Calculated properties

Calculations on 2H-MoSe2 (#194) with r2SCAN+rVV10 yield a pressure dependence ∂νi/∂P of the highest-frequency vibration of 2.2 cm-1/GPa, a Grüneisen constant of the highest-frequency vibration of 0.24, a minimum mode Grüneisen parameter γ_min (ω ≥ 50 cm-1) of 0.17 and a bulk modulus of 39 GPa. In experiments on it, the bulk modulus is 45.7 GPa.